compound	symmetry	method	interfacial adhesion work W_adh with Ag(001) at the r²SCAN+rVV10 level [J/m²]	excess energy per unit area of the interface with silver (001) at the r²SCAN+rVV10 level [J/m²]	wetting ratio Wad/2γ with Ag(001) (r²SCAN+rVV10)
SrAs2O6	P-31m	r2SCAN+rVV10	0.54	1.69	0.21